{"formula": "trigonal CuSnAs", "sg": "P3m1, trigonal", "xc": "r2SCAN", "energy above the convex hull [meV per atom]": 153, "atomisation energy per atom [eV atom⁻¹]": 3.26, "N(EF) [per eV per atom]": 0.23, "unenhanced Sommerfeld coefficient γ [mJ/(mol K²)]": 1.62, "density ρ [g/cc]": 6.78, "formation energy with SOC [eV atom⁻¹]": 0.090}